DFT results

formula, symmetry, theory, result
BaYPd2P2, P-3m1, r²SCAN, ε2^inter(0.5 eV) 19; ε2^inter(0.75 eV) 14; ε2^inter(1 eV) 8.1; ε2^inter(1.25 eV) 6.9; ε2^inter(1.5 eV) 9.3; ε2^inter(2 eV) 16
Sr2ScInTe5, Cmc21, r²SCAN+rVV10, electron occupation of the 3d subshell per scandium atom 1.6; centre of gravity of the occupied Sc 3d states with respect to the top of the valence band -1.92 eV; electron occupation of the 5s subshell per indium atom 1.1; centre of gravity of the occupied In 5s states with respect to the top of the valence band -6.27 eV; electron occupation of the 5p subshell per indium atom 1.8; electron occupation of the 5s subshell per tellurium atom 1.8
bilayer with YOI on top of HfSe3, -, r²SCAN+rVV10 with HSE06 band edges, Ec(top layer) - Ec(bottom layer) 2.21 eV
NiWO(PO4)2, Pnma, r²SCAN+U, spin splitting between the valence band edges 0.18 eV; absolute difference between majority- and minority-spin CBM energies 0.04 eV